First-principles data

[r2SCAN+U] MnZnCs2F6 (space group Fm-3m, No. 225): average spin moment m_s per Mn site including the moments it induces = 5 μB
[r²SCAN] AlMn2O6 (space group P-31m, No. 162): average spin moment m_s per Mn site including the moments it induces = 2.49 μB
[r²SCAN] K2Cr2TiS6 (space group C2/m): average spin moment m_s per Cr site including the moments it induces = 3 μB
[r2SCAN+U] BaNiC2O6 (space group R-3, No. 148): average spin moment m_s per Ni site including the moments it induces = 2 μB
[r²SCAN] Mn (space group Im-3m): average spin moment m_s per Mn site including the moments it induces = 3.84 μB
[r²SCAN] CoZr2N (space group Cmcm, No. 63): average spin moment m_s per Co site including the moments it induces = 0.87 μB
[r²SCAN] Sn4V6Hf (space group R-3m, No. 166): average spin moment m_s per V site including the moments it induces = 0.77 μB
[r2SCAN+rVV10] C12H10CuN2O6 (space group Cc, No. 9): average spin moment m_s per Cu site including the moments it induces = 1 μB
[r2SCAN+U] VBO3 (space group P21/m): average spin moment m_s per V site including the moments it induces = 2 μB
[r2SCAN+U] V2HfO6 (space group C2/m, No. 12): average spin moment m_s per V site including the moments it induces = 1 μB
[r²SCAN] VMgGe (space group P4/nmm, No. 129) (remark: The state that began with all its spins parallel has lost its moments, and lies 51 meV per spin above this order in r2SCAN, which is far less than parallel spins do in the model. So its spins don't follow the model, and none of these values can be relied on): average spin moment m_s per V site including the moments it induces = 1.1 μB
[r²SCAN] Li2Hg(HF2)F4 (space group C2/m): average spin moment m_s per Hg site including the moments it induces = 1 μB
[r2SCAN+U] orthorhombic MnKF3 (space group Pnma, No. 62): average spin moment m_s per Mn site including the moments it induces = 5 μB
[r2SCAN+U] BaVSi2O7 (space group I4/m): average spin moment m_s per V site including the moments it induces = 1 μB
[r²SCAN] RuAc2LiO6 (space group C2/m, No. 12): average spin moment m_s per Ru site including the moments it induces = 2.92 μB
[r2SCAN+U] FeInAs2O8 (space group I-4m2, No. 119): average spin moment m_s per Fe site including the moments it induces = 5 μB